compound; space group; theory; electron effective mass mn* (density of states) [m_0]; effective density of states at the conduction band edge at 300 K [per cm³]; energy distance from the lowest conduction band to the next [eV]; effective mass of a hole (m*h) [m_0]; hole DOS mass mdh [m_0]; 300 K effective density of valence-band states NV [per cm³]
C₁₅H₉F₅N₂O₃; P-1, #2; r²SCAN+rVV10; 17; 1.7e+21; 0.06; 3.0; 3.7; 1.8e+20